Calculated properties

Calculations on Sr10Si10O [Immm, no. 71] with DFT-r2SCAN yield a ΔSC of 1.6 meV, a relative variation of the superconducting energy gap Δ of 83 %, a London penetration depth λL of 180 nm, a coherence length in the superconducting state of 19 nm, a γ (with electron-phonon mass enhancement) of 31 mJ/(K² mol of formula units) and a sum of the spin-up and spin-down DOS at the Fermi energy of 0.28 per eV per atom.

Calculations on YNi2GaSi [P4/nmm, no. 129] with DFT-r2SCAN yield a ΔSC of 0.074 meV, a London penetration depth λL of 49 nm, a coherence length in the superconducting state of 960 nm, a γ (with electron-phonon mass enhancement) of 9.8 mJ/(K² mol of formula units), a sum of the spin-up and spin-down DOS at the Fermi energy of 0.58 per eV per atom and an unscreened plasma frequency of 4.8 eV.